Simulation summary

With r2SCAN, we obtain for CuZrF6 [C2/m] a unit cell volume of 253.4 Å³ and a number of formula units Z of 2.
With r2SCAN, we obtain for SrCoRuO5 [P21/c] a unit cell volume (Z = 4) of 389.8 Å³.
Calculations on rock-salt HfC [Fm-3m] with LDA yield a unit cell volume (8 atoms) of 95.91 Å³ and a volume per atom of 11.99 Å³.
Calculations on CaPdRuGe2 [I-4m2] with HISS yield a unit cell volume of 179.1 Å³, a number of atoms in the cell of 10 and a volume per atom of 17.91 Å³.
Calculations on Sr2Mn2OTe2F2 [I4/mmm] with HSE06 yield a unit cell volume of 367.6 Å³, a number of atoms in the cell of 18 and a volume per atom of 20.42 Å³.
With r2SCAN+rVV10, we obtain for chalcopyrite CdSnP2 a unit cell volume (16 atoms) of 403.5 Å³.
With PBEsol, we obtain for MoSiC2 [P-4m2] a unit cell volume (Z = 1) of 46.37 Å³.
With PET-OMat-S (machine-learned potential), we obtain for RbKSe5 [Cm] a unit cell volume of 442.0 Å³ and a number of atoms in the cell of 14.